Computed values

Calculations on tetragonal ordered Cu<sub>2</sub>Cd<sub>0.9375</sub>Zn<sub>0.0625</sub>O<sub>4</sub> (I-4) with r2SCAN+U yield a ρ of 6.73 g/cm^3 and a decomposition energy (negative if stable) of 9 meV atom⁻¹.
With evGW0@r2SCAN, we obtain for monoclinic Ge<sub>2</sub>Bi<sub>2</sub>Se<sub>5</sub> (Cm) a calculated lowest direct band-gap energy E<sub>dir</sub> of 0.675 eV.
Calculations on monolayer MoSSe (Se side down) on Co(10-10) with r2SCAN+rVV10 with HSE06 band edges (remark: this method failed a lab check: a barrier's change between two contacts, against spectra) yield a Schottky barrier to the conduction band of 0.795 eV and a Schottky barrier to the valence band of 1.152 eV.
With r²SCAN, we obtain for NaNbS6 (Cc) a maximum longitudinal piezoelectric modulus e of 0.35 C/m², a maximum longitudinal piezoelectric strain constant of 25.2 pC/N, a highest piezoelectric d constant for shear deformation of 32.4 pC/N, a magnitude of d<sub>h</sub> of 6.3 pC/N, a maximum longitudinal piezoelectric voltage coefficient of 290 mV m/N and a highest thickness coupling coefficient k_t² of 5.1 %.
Calculations on BaMg2Pt (Cmcm) with MACE-MPA-0 (machine-learned potential) yield a B<sub>0</sub> of 37 GPa.
With r²SCAN, we obtain for orthorhombic Ti<sub>2</sub>VB<sub>2</sub> (titanium vanadium boride) (Immm) an average Bader charge of Ti of 1.31 e, an average Bader charge of V of 0.39 e and an average Bader charge of B of -1.50 e.
Calculations on melt-quenched amorphous La<sub>0.4</sub>Al<sub>0.38</sub>Ge<sub>0.22</sub>O<sub>1.61</sub> with r2SCAN+rVV10 (remark: a learned potential made the glass) yield a ⟨Z*⟩ of Al of 2.68 e, a ⟨Z*⟩ of Ge of 3.23 e, a ⟨Z*⟩ of La of 4.01 e and a ⟨Z*⟩ of O of -2.07 e.
Calculations on V5W4Ru (P4/mmm) with r²SCAN yield an average Bader charge of V of 0.81 e, an average Bader charge of W of -0.72 e and an average Bader charge of Ru of -1.17 e.
Calculations on C8H8O (P21/c) with r2SCAN+rVV10 yield an electron effective mass of 2.80 mₑ.
Calculations on V3W(PO4)6 (P1) with r2SCAN+U yield a ρ of 3.39 g/cm^3.
With GGA-PBEsol, we obtain for orthorhombic ordered Ta<sub>0.5</sub>Nb<sub>0.5</sub>FeNi<sub>2</sub> (Pmma) (2 + 2 superlattice) a ρ of 10.88 g/cm^3, a nearest-neighbor distance averaged over all atoms of 2.511 Å, a lattice parameter along the a axis of 5.027 Å, a lattice constant b of 3.746 Å, a cell length c of 10.05 Å and a mean Ta–neighbor distance (12 nearest neighbors) of 2.560 Å.
With GGA-PBEsol, we obtain for Au4In3GaO8 (P-3m1) an average volume per atom of 13.9 Å³ per atom.
With r²SCAN, we obtain for Ho3CuSiS7 (#173) a powder SHG coefficient of 2.82 pm/V, a maximum SHG coefficient d for parallel pump and harmonic polarizations of 6.06 pm/V and a Miller δ of 0.014 pm/V.
Calculations on orthorhombic Cu<sub>2</sub>AuAgSr<sub>2</sub>Si<sub>4</sub> (C222) with HSE yield a ΔH<sub>f</sub> of -0.35 eV atom⁻¹.
Calculations on Si–Na–Ge–Al–O glass (19.6 at.% Si, 12.4 at.% Na, 5.6 at.% Ge, 2.4 at.% Al and 60.1 at.% O) with r²SCAN (remark: a learned potential made the glass) yield a static k value of 5.843.
With r²SCAN, we obtain for SmPdAs (P63mc) a g(E<sub>F</sub>) of 0.23 per eV per atom.
Calculations on CoSi (C2/m) with vdW-DF3-opt2 yield an average volume per atom of 12.1 Å³ per atom.
Calculations on monoclinic Na<sub>4</sub>AlV<sub>3</sub>O<sub>8</sub> (sodium aluminum vanadium oxide) (C2/m) with r2SCAN + SOC yield a magnetic polarization J (spin only) of 0.14 T.
With r²SCAN, we obtain for rhombohedral CuLaO<sub>3</sub> a B/G ratio of 2.60, a longitudinal wave velocity of 6.07 km/s, a S-wave velocity V<sub>S</sub> of 3.06 km/s, a mean sound velocity v<sub>m</sub> of 3.43 km/s, a Θ<sub>D</sub> of 453 K and a κ<sub>ph</sub>,min of 1.3 W m⁻¹ K⁻¹.
With r²SCAN, we obtain for rhombohedral In<sub>6</sub>TeO<sub>12</sub> (R-3) an In RMS displacement per axis at 298 K of 0.069 Å, a Te RMS displacement per axis at 298 K of 0.054 Å and an O RMS displacement per axis at 298 K of 0.081 Å.
With r²SCAN, we obtain for LaFeCo2 (R-3m) a V<sub>zz</sub>(La) of -12.8 ×10²¹ V/m², an asymmetry parameter η of the La EFG tensor of 0.00, a La quadrupolar coupling magnitude of 63.6 MHz, a highest ν<sub>NQR</sub>(La) of 13.6 MHz, a V<sub>zz</sub>(Fe) of 8.90 ×10²¹ V/m² and an asymmetry parameter η of the Fe EFG tensor of 0.00.
With r2SCAN+rVV10, we obtain for monoclinic K<sub>2</sub>MgNp<sub>2</sub>Se<sub>6</sub> (potassium magnesium neptunium selenide) (C2/m) a Mg quadrupolar coupling magnitude of 1.43 MHz and a highest ν<sub>NQR</sub>(Mg) of 0.426 MHz.
Calculations on orthorhombic ordered BaSe<sub>0.8</sub>S<sub>0.2</sub> (Immm) with r2SCAN+rVV10 and r2SCAN yield a frequency of the most intense Raman mode of 79 1/cm, an integrated intensity of the strongest Raman line as a percentage of the total of 33, a Raman scattering efficiency S of the strongest mode of 2.3 ×10⁻⁹ per cm per sr, a total Raman efficiency S<sub>tot</sub> of 6.9 ×10⁻⁹ per cm per sr and an average electronic permittivity ε<sub>el</sub> of 4.72.
With r²SCAN, we obtain for orthorhombic Mn<sub>2</sub>BaPN (Cmcm) a magnetic transition temperature (MFA) of 1640 K, a Weiss temperature θ<sub>W</sub> of -3330 K, a magnon bandwidth of 204 meV and a slowest spin-wave velocity v<sub>sw</sub> of 23 km/s.